First-principles data

V3Pd6Pt2 (P-1) by DFT (r2SCAN) => net moment 0.00 μB per atom
Rb2AgNiF6 (Fm-3m) by LAK => net moment 0.10 μB per atom
Li1 Na3 O6 Tc2 (C2/m, monoclinic) by DFT (r2SCAN) => net moment 0.00 μB per atom
Li3 Mn2 S6 Ti1 (C2/m, monoclinic) by DFT (r2SCAN) => net moment 0.00 μB per atom
Cr1 O6 V2 (Pc, monoclinic) by r²SCAN+U => net moment 0.44 μB per atom
Ni3 Rh4 V2 (C2/m, monoclinic) by DFT (r2SCAN) => net moment 0.15 μB per atom
Bi4 O17 Sr8 (Cm, monoclinic) by DFT (r2SCAN) => net moment 0.00 μB per atom
Mg2 Ni1 O3 (Immm, orthorhombic), under uniaxial strain of -1.5% in the [100] direction by PBE0-1/3 => net moment 0.00 μB per atom
HfTa2CrC3 (R3m), on the lattice of HfTa2NbC3 by DFT-PBEsol => net moment 0.23 μB per atom
Al1 Fe1 Sn1 (I4mm, tetragonal), at the lattice parameters of FeGaAl by DFT (LDA) => net moment 0.16 μB per atom
F4 Ni1 Sr1 (Cmc21, orthorhombic) by r²SCAN+U => net moment 0.00 μB per atom
VOF3 (vanadium oxytrifluoride) (Imm2, orthorhombic) by r²SCAN+rVV10 => net moment 0.00 μB per atom
HoOF (holmium oxyfluoride) (R-3m, rhombohedral) by optB86b-vdW (remark: 4f moments left out) => net moment 0.00 μB per atom
Al2 Ga1 N3 (Cm, monoclinic) by DFT (r2SCAN) => net moment 0.00 μB per atom
CaMn2GeN4 (Cmmm) by DFT (r2SCAN) => net moment 0.00 μB per atom
MgNiO2 (I41/amd) by r²SCAN+U => net moment 0.00 μB per atom
Sr3Os2O9 (R-3m) by DFT (r2SCAN) => net moment 0.00 μB per atom
scheelite-type zirconium germanate by DFT (r2SCAN) => net moment 0.00 μB per atom
Au4 Cd3 Mn1 (I4/mmm, tetragonal) by DFT-PBEsol => net moment 0.51 μB per atom
Al5 Si1 Zn1 (R3m, rhombohedral) by DFT (r2SCAN) => net moment 0.00 μB per atom
O6 S1 Zn7 (C2, monoclinic) by DFT (r2SCAN) => net moment 0.00 μB per atom
Mn4CuAl4Ge (P4/m) by DFT (r2SCAN) => net moment 0.00 μB per atom
Co4 Ga9 Sc11 (Cmmm, orthorhombic) by DFT (r2SCAN) => net moment 0.00 μB per atom
Bi2GeS4 (R-3m) by r²SCAN+rVV10 => net moment 0.00 μB per atom
Co2 Cr1 Ge1 (P4/mmm, tetragonal), ε_biax = -0.8% in the (110) plane by DFT (r2SCAN) => net moment 1.00 μB per atom
Ni1 Te4 V1 (P2/m, monoclinic) by r²SCAN+rVV10 => net moment 0.00 μB per atom
Heusler Ru2MnGa (Fm-3m) by rev-vdW-DF2 (remark: in its own antiferromagnetic order) => net moment 0.00 μB per atom
eriochalcite (H4CuO2Cl2), pressure: 2.5 GPa by r²SCAN+D3(BJ) => net moment 0.11 μB per atom
As1 B1 O3 Se1 (R3, rhombohedral) by r²SCAN+rVV10 => net moment 0.00 μB per atom
Nb8 V2 W1 (C2/m, monoclinic) by DFT (r2SCAN) => net moment 0.00 μB per atom
Cd1 Pb2 S3 (C2/m, monoclinic) by r²SCAN+rVV10 => net moment 0.00 μB per atom
IrCo8 (I4/mmm) by DFT (r2SCAN) => net moment 1.77 μB per atom